Formula, Space group, Theory, Result
tetragonal OsPrPO, No. 129, r²SCAN, "electrons per atom (filled shells, O 2p) 4.8; band centre from the Fermi level (filled shells, O 2p) -3.81 eV"
orthorhombic InLa2Ge2, No. 55, r²SCAN, "electrons per atom (filled shells, In 5p) 1.8; band centre from the Fermi level (filled shells, In 5p) -2.09 eV; electrons per atom (filled shells, Ge 4s) 1.3; band centre from the Fermi level (filled shells, Ge 4s) -8.47 eV; electrons per atom (filled shells, Ge 4p) 2.7; band centre from the Fermi level (filled shells, Ge 4p) -2.60 eV"
monoclinic Zn2Au4Pu3, No. 12, r²SCAN, "electrons per atom (filled shells, Zn 3d) 9.9; band centre from the Fermi level (filled shells, Zn 3d) -7.50 eV"
GdTiO3Cl, C2/m, r²SCAN, "electrons per atom (filled shells, O 2p) 4.9; band centre from the valence band top (filled shells, O 2p) -1.80 eV; electrons per atom (filled shells, Cl 3p) 5.5; band centre from the valence band top (filled shells, Cl 3p) -1.66 eV"
tetragonal MgP4, No. 92, r²SCAN, "electrons per atom (filled shells, P 3p) 3.6; band centre from the valence band top (filled shells, P 3p) -3.40 eV"
tetragonal PdNi2MgN, No. 123, r²SCAN, "electrons per atom (filled shells, Ni 3d) 8.7; band centre from the Fermi level (filled shells, Ni 3d) -1.82 eV; electrons per atom (filled shells, Pd 4d) 9.6; band centre from the Fermi level (filled shells, Pd 4d) -2.81 eV; electrons per atom (filled shells, N 2p) 4.5; band centre from the Fermi level (filled shells, N 2p) -5.86 eV"
monoclinic Pb5SrTe6, No. 12, r²SCAN+rVV10, "electrons per atom (filled shells, Pb 6s) 2.0; band centre from the valence band top (filled shells, Pb 6s) -7.38 eV; electrons per atom (filled shells, Pb 6p) 1.8; electrons per atom (filled shells, Te 5s) 1.8; band centre from the valence band top (filled shells, Te 5s) -10.41 eV; electrons per atom (filled shells, Te 5p) 4.6"
monoclinic VO2F, No. 9, r²SCAN, "electrons per atom (filled shells, V 3d) 2.8; band centre from the valence band top (filled shells, V 3d) -3.42 eV; electrons per atom (filled shells, O 2p) 4.6; band centre from the valence band top (filled shells, O 2p) -2.31 eV; electrons per atom (filled shells, F 2p) 5.6; band centre from the valence band top (filled shells, F 2p) -3.38 eV"